DFT results

[a learned potential, quasi-harmonic to first order, on a structure that the potential relaxed and DFT didn't] Cu3 Mg2 O6 Ta1 [C2/m]: direction-averaged linear CTE at 300 K (MLIP) = 7.3 ppm/°C, mean linear thermal expansion coefficient from 300 to 1000 K predicted by a machine-learning potential = 9.0 ppm/°C, average Grüneisen parameter at 300 K from a machine-learning potential = 0.97, constant-volume temperature derivative of pressure at 300 K from a machine-learned force field = 2.63 MPa/K